hexagonal Ga₂GdLaNi₄ [P6̄m2], at 12 GPa; DFT-HSE06; electronic density of states near the Fermi level (within about 0.2 eV): 0.421 states/eV per atom; spin polarization near E_F: -0.84 %; maximum site-projected spin moment: 7.065 μ_B
WSe2 [P-6m2]; r²SCAN+rVV10; E_exfol: 21.5 meV/Å²; exfoliation energy: 68 meV atom⁻¹; interlayer binding energy for an energetically more favourable stacking: 22.8 meV/Å²; IE (monolayer): 5.35 eV
orthorhombic AsGe₂Rh₅ [Pbam]; DFT-r2SCAN; As quadrupolar coupling constant C_Q (absolute value): 85.5 MHz; highest-frequency As NQR line: 42.7 MHz
CaCu [P63/mmc]; DFT-r2SCAN; stiffness matrix element C44: 9.34 GPa; Poisson's ratio (Hill): 0.308; polycrystalline P-wave velocity: 3.914 km/s; isotropic aggregate V_S: 2.061 km/s; θ_D from the mean sound velocity: 230.1 K
CaLaPd2As2 [P-3m1]; DFT-r2SCAN; compression modulus: 85 GPa
NASICON-type Hf₂KO₁₂P₃; DFT-r2SCAN; formation energy per atom: -3.00 eV atom⁻¹
Ir(111)–Al₂O₃(0001) (corundum structure) interface; r²SCAN+rVV10; separation between the metal and substrate slabs: 2.35 Å
tetragonal Pd₆SbSn [P4/mmm]; DFT-r2SCAN; intensity reflection coefficient at 450 nm: 63 %; intensity reflection coefficient at 550 nm: 66 %; intensity reflection coefficient at 633 nm: 67 %; intensity reflection coefficient at 650 nm: 66 %
BaMgSe2 [Cmcm]; DFT-PBEsol; hole effective mass (harmonic mean over directions): 0.507 m₀
hexagonal CuGeS₇Y₃ [P6₃]; DFT-r2SCAN (remark: signs depend on the cell's orientation); electrooptic constant r33: 1.06 pm/V; electrooptic constant r13: -0.81 pm/V; electrooptic constant r51: -0.04 pm/V; electrooptic constant r41: -0.04 pm/V
AlN, Ga_Al-Si_Al associate; DFT-HSE06; metastable ε(0/-) − E_v: 5.20 eV; metastable E_c − ε(0/-): 0.40 eV
monoclinic Ca₂LaN₄Pa [P2/m]; DFT-HSE06; theoretical E_g^dir: 2.18 eV; theoretical E_g (with SOC): 1.95 eV; theoretical lowest direct bandgap including spin-orbit interaction: 1.95 eV